Pr2Pd2In (P4/mbm), (201) surface, ending in Pd over Pr
functional: DFT (r2SCAN)
mean in-plane tensile surface stress: 0.9 N/m

YHfRu2(100) slab (No. 123), outermost layer half a layer of Ru, subsurface YHf
functional: DFT (r2SCAN)
mean in-plane tensile surface stress: 0.8 N/m